First-principles data

Compound  Space group  Functional  Result
ScHf5C6  C2/m  r²SCAN  R(450 nm) 38 %; R(550 nm) 44 %; R(633 nm) 49 %; R(650 nm) 50 %
Sr2Pt3AlGe4  P-4m2  r²SCAN  real permittivity ε′ at 633 nm -3.6; imaginary part of the dielectric function at 633 nm 12